Simulation summary

Y6Bi2SbTe3 (space group C2/m, no. 12) was studied in r2SCAN+rVV10, where its mean Bader charge (Y) equals 1.68 e, its mean Bader charge (Bi) equals -1.78 e, its mean Bader charge (Sb) equals -1.92 e and its mean Bader charge (Te) equals -1.54 e. MgAgGa3 (space group P21/m) was studied in r2SCAN meta-GGA, where its mean Bader charge (Mg) equals 1.57 e, its mean Bader charge (Ag) equals -0.74 e and its mean Bader charge (Ga) equals -0.28 e. YGeS (space group I4/mmm, no. 139) was studied in r2SCAN meta-GGA, where its mean Bader charge (Y) equals 1.90 e, its mean Bader charge (Ge) equals -0.53 e and its mean Bader charge (S) equals -1.38 e. Within r2SCAN meta-GGA, Ba3MgSn2 (space group Ibam, no. 72) is found to have a mean Bader charge (Ba) of 1.13 e, a mean Bader charge (Mg) of 1.33 e and a mean Bader charge (Sn) of -2.36 e. Within r2SCAN+rVV10, BiInBr6 (space group C2, no. 5) is found to have a mean Bader charge (Bi) of 1.52 e, a mean Bader charge (In) of 1.52 e and a mean Bader charge (Br) of -0.51 e. CsAg2Cl3 (space group Immm, no. 71) was studied in r2SCAN+rVV10, where its mean Bader charge (Cs) equals 0.87 e, its mean Bader charge (Ag) equals 0.58 e and its mean Bader charge (Cl) equals -0.68 e. CaIrZn4 (space group Pmma, no. 51) was studied in r2SCAN meta-GGA, where its mean Bader charge (Ca) equals 1.37 e, its mean Bader charge (Ir) equals -1.37 e and its mean Bader charge (Zn) equals 0.00 e. Ba3Tc2O7 (space group I4/mmm, no. 139) was studied in r2SCAN meta-GGA, where its mean Bader charge (Ba) equals 1.56 e, its mean Bader charge (Tc) equals 2.06 e and its mean Bader charge (O) equals -1.26 e. Within r2SCAN meta-GGA, AgGaAl4 (space group P2/c) is found to have a mean Bader charge (Ag) of -1.04 e, a mean Bader charge (Ga) of -0.78 e and a mean Bader charge (Al) of 0.45 e. Within r2SCAN+rVV10, Na5TlSe4 (space group P21/m, no. 11) is found to have a mean Bader charge (Na) of 0.84 e, a mean Bader charge (Tl) of 0.67 e and a mean Bader charge (Se) of -1.22 e. Within r2SCAN+U, BaTbMn2O6 (space group P21/c, no. 14) is found to have a mean Bader charge (Ba) of 1.56 e, a mean Bader charge (Tb) of 2.22 e, a mean Bader charge (Mn) of 1.89 e and a mean Bader charge (O) of -1.26 e. Within r2SCAN meta-GGA, Ti3PtGa2 (space group P4/mmm, no. 123) is found to have a mean Bader charge (Ti) of 1.14 e, a mean Bader charge (Pt) of -1.43 e and a mean Bader charge (Ga) of -0.99 e. Within r2SCAN meta-GGA, MnPt14Cu (space group P4/mmm, no. 123) is found to have a mean Bader charge (Mn) of 1.13 e, a mean Bader charge (Pt) of -0.12 e and a mean Bader charge (Cu) of 0.50 e. Within r2SCAN meta-GGA, Mg2ZnAl3 (space group R-3m) is found to have a mean Bader charge (Mg) of 1.54 e, a mean Bader charge (Zn) of -1.42 e and a mean Bader charge (Al) of -0.55 e. Within r2SCAN+rVV10, NaCaLaCl6 (space group P-31c, no. 163) is found to have a mean Bader charge (Na) of 0.90 e, a mean Bader charge (Ca) of 1.59 e, a mean Bader charge (La) of 2.13 e and a mean Bader charge (Cl) of -0.77 e. BaFeSn2F8 (space group P-1, no. 2) was studied in r2SCAN+U, where its mean Bader charge (Ba) equals 1.71 e, its mean Bader charge (Fe) equals 1.61 e, its mean Bader charge (Sn) equals 1.60 e and its mean Bader charge (F) equals -0.81 e. Within r2SCAN+rVV10, Ca5As8 (space group C2/m, no. 12) is found to have a mean Bader charge (Ca) of 1.44 e and a mean Bader charge (As) of -0.90 e. Sr2CoO4 (space group C2/m, no. 12) was studied in r2SCAN+U, where its mean Bader charge (Sr) equals 1.60 e, its mean Bader charge (Co) equals 1.74 e and its mean Bader charge (O) equals -1.23 e. C3H10Br3NSn (space group P21, no. 4) was studied in r2SCAN+rVV10, where its mean Bader charge (N) equals -1.08 e, its mean Bader charge (H) equals 0.11 e, its mean Bader charge (Sn) equals 1.12 e, its mean Bader charge (C) equals 0.24 e and its mean Bader charge (Br) equals -0.63 e. Within r2SCAN meta-GGA, WCo3 (space group I4/mmm, no. 139) is found to have a mean Bader charge (W) of 0.68 e and a mean Bader charge (Co) of -0.23 e. Within r2SCAN meta-GGA, LaPd5InP2 (space group P4/mmm, no. 123) is found to have a mean Bader charge (La) of 1.66 e, a mean Bader charge (Pd) of -0.30 e, a mean Bader charge (In) of 0.76 e and a mean Bader charge (P) of -0.46 e. Within r2SCAN+U, ZrV3O9 (space group Cc, no. 9) is found to have a mean Bader charge (Zr) of 2.76 e, a mean Bader charge (V) of 2.29 e and a mean Bader charge (O) of -1.07 e. Within r2SCAN meta-GGA, Sc2TiRh3 (space group P4/mmm, no. 123) is found to have a mean Bader charge (Sc) of 1.56 e, a mean Bader charge (Ti) of 1.50 e and a mean Bader charge (Rh) of -1.54 e. Within r2SCAN meta-GGA, Ca3Au2Sn2 (space group C2/m, no. 12) is found to have a mean Bader charge (Ca) of 1.41 e, a mean Bader charge (Au) of -1.01 e and a mean Bader charge (Sn) of -1.10 e.